{"formula": "La2ZnAl3", "sg": "R-3m", "xc": "r2SCAN+rVV10", "principal EFG component Vzz at Al [10²¹ V/m²]": 1.68, "asymmetry parameter of the electric field gradient at the aluminum site": 0.06, "highest zero-field quadrupole transition frequency of aluminum-27 [MHz]": 1.78}
{"formula": "C15 SrIr2", "case": "(001) in-plane biaxial strain of +3%", "xc": "PBEsol", "bulk resistivity × MFP, c direction [10⁻¹⁶ Ω m²]": 11.66, "strain-induced change in total energy [meV atom⁻¹]": 21.21, "average of the two in-plane principal stresses (tension taken as positive) [GPa]": 6.033}
{"formula": "TcMn2", "sg": "Cmcm", "xc": "r2SCAN", "volume [Å^3/atom]": 14.0}
{"formula": "magnesium-doped CuGaSe2 with a dopant concentration of 10^19 cm⁻³, grown at 850 °C and a hydrogen partial pressure of 10^0 bar with anion and copper shares of 1 and 1 respectively", "xc": "VASP (PBEsol with hybrid band edges)", "thermal ionisation energy of the acceptor [eV]": 0.0408, "base-10 logarithm of the compensating charge per cubic centimeter": 20.37}
{"formula": "CrSCl", "sg": "Pmmn", "xc": "r2SCAN+rVV10", "volumetric mass density [g/cm^3]": 3.32, "ΔE vs. competing phases [meV atom⁻¹]": 0, "cohesive energy per atom [eV atom⁻¹]": 4.01}
{"formula": "PbGaSiH", "sg": "P3m1", "xc": "PBEsol", "min. optical phonon freq. at Γ (imag. as negative) [cm⁻¹]": -31.62}
{"formula": "Bi2SeTe2", "case": "free-standing 2D crystal, two monolayers in the same orientation, tellurium above selenium", "xc": "MACE-MPA-0+D3(BJ) (machine-learned potential)", "adhesion energy between the two layers [J m⁻²]": 0.447}
{"formula": "W5Mn2B13", "sg": "P-6m2", "xc": "r2SCAN", "formation energy per atom [eV atom⁻¹]": -0.27}
{"formula": "VCr2Ge", "sg": "P42/mmc", "xc": "r2SCAN", "bulk modulus B0 [GPa]": 124}
{"formula": "Li2SrSiS4", "sg": "I-42m", "xc": "HSEsol", "formation energy per atom [eV atom⁻¹]": -1.54}
{"formula": "fluorite-type ScH2", "sg": "Fm-3m", "xc": "PBE", "net spin moment [μB/atom]": 0.00}
{"formula": "MgCd2Te3", "sg": "P3m1", "xc": "PW91", "volume [Å^3/atom]": 35.2}
{"formula": "Ba2H2BrF", "sg": "P3m1", "xc": "r2SCAN+rVV10", "electron Fröhlich coupling constant α": 3.20, "electron Fröhlich polaron binding energy E_pol [meV]": 185.5, "Fröhlich coupling constant for holes": 3.58, "hole Fröhlich polaron binding energy E_pol [meV]": 208.2, "static relative permittivity εs entering the polaron model": 9.4, "⟨ħω_LO⟩ [meV]": 57}
{"formula": "TlFeCl4", "sg": "I41/a", "xc": "r2SCAN+U+rVV10", "calculated smallest direct band-gap energy Eg,dir [eV]": 2.29}
{"formula": "blue gold (AuIn2)", "case": "(111) in-plane biaxial strain of +3%", "xc": "PBE", "min. optical phonon freq. at Γ (imag. as negative) [cm⁻¹]": 90.34}
{"formula": "RbAgBi2Se4", "sg": "R-3m", "xc": "Slack's formula on r2SCAN+rVV10's elastic constants", "lattice thermal conductivity at 300 K from the Slack model [W/(m K)]": 1.0}
{"formula": "orthorhombic LaMnO3", "case": "u: 10.0, double counting: following, kelvin: 600", "xc": "PBEsol+DMFT at 600 K with U = 10 eV", "share of the density of states projected onto magnetic ions at the poorer gap edge in dynamical mean-field theory (0 if there is no gap or a wide band sets it) [%]": 0.0}
{"formula": "ScVSi2S2", "sg": "P4mm", "case": "chromium dopant on a vanadium site, sublattice concentration 1/4", "xc": "PBEsol", "average DOS within approximately ±0.4 eV of the Fermi level [states/eV per atom]": 0.417, "spin polarisation near the Fermi level [%]": 35.03, "net magnetic moment of the simulation cell (spin only) [Bohr magnetons]": 3.748, "largest single-site spin moment (m_max) [Bohr magnetons]": 2.327}
{"formula": "GaAl3N4", "sg": "P-4m2", "xc": "LDA", "volume [Å^3/atom]": 10.6}
{"formula": "PtIrO4", "sg": "Fdd2", "case": "wavelength: 633, thickness: 200", "xc": "PBEsol", "lowest of the three principal plasma energies [eV]": 1.36, "Ep,mid/Ep,max of the three principal plasma energies": 0.82, "optical reflectivity at a wavelength of 633 nm [%]": 31, "−Re(ε)/Im(ε) at a wavelength of 633 nm": 0.00, "L* value": 61, "a* (redness/greenness)": 5}
{"formula": "Ba2Mn2O5", "sg": "C2", "xc": "r2SCAN", "calculated VBM–CBM gap [eV]": 1.40}
{"formula": "face-centered cubic Ti", "xc": "PBEsol", "speed of sound (longitudinal, polycrystalline) [km/s]": 5.854, "polycrystalline transverse sound velocity [km/s]": 2.789, "Debye temperature from elastic constants [K]": 366.2, "experiment": "Ti (P63/mmc): longitudinal speed of sound 5.99 km/s (298 K), transverse speed of sound 3125 m/s (298 K), Debye temperature 425 K (calorimetric, low-temperature specific heat)"}
{"formula": "BiPSeS3", "sg": "P-1", "xc": "DD-r2SCANH with spin-orbit coupling", "calculated VBM–CBM gap [eV]": 2.43}
{"formula": "WReAl", "sg": "P4/nmm", "xc": "r2SCAN", "volume [Å^3/atom]": 14.8}